{"formula": "BaTaNbO6", "sg": "Pmc21", "xc": "r2SCAN, Reuss's bound at 300 K", "BR (300 K, r2SCAN) [GPa]": 116.9}
{"formula": "orthorhombic InS (indium monosulfide)", "sg": "#58", "xc": "r2SCAN, Reuss's bound at 300 K", "BR (300 K, r2SCAN) [GPa]": 19}